Computed values

compound	symmetry	theory	remark	result
ZnPtTeO6	P42nm	r2SCAN	signs depend on the cell's orientation	piezoelectric stress coefficient (e15) 0.21 C/m²; piezoelectric stress coefficient (e31) 0.04 C/m²; piezoelectric stress coefficient (e33) -0.12 C/m²
AgMg3(CO3)4	C2	r2SCAN and HSE06	signs depend on the cell's orientation	piezoelectric stress coefficient (e14) -0.01 C/m²; piezoelectric stress coefficient (e16) 0.08 C/m²; piezoelectric stress coefficient (e21) 0.18 C/m²; piezoelectric stress coefficient (e22) 0.17 C/m²; piezoelectric stress coefficient (e23) 0.24 C/m²; piezoelectric stress coefficient (e25) -0.07 C/m²
SrMg2WN4	Pmn2_1	r2SCAN	signs depend on the cell's orientation	piezoelectric stress coefficient (e15) 0.11 C/m²; piezoelectric stress coefficient (e24) 0.55 C/m²; piezoelectric stress coefficient (e31) 0.39 C/m²; piezoelectric stress coefficient (e32) 0.23 C/m²; piezoelectric stress coefficient (e33) -0.78 C/m²
MoF4	P1	r2SCAN+U+rVV10 and HSE06	signs depend on the cell's orientation	piezoelectric stress coefficient (e31) 0.03 C/m²; piezoelectric stress coefficient (e32) 0.05 C/m²; piezoelectric stress coefficient (e33) -0.17 C/m²; piezoelectric stress coefficient (e34) 0.01 C/m²; piezoelectric stress coefficient (e35) -0.02 C/m²; piezoelectric stress coefficient (e36) 0.00 C/m²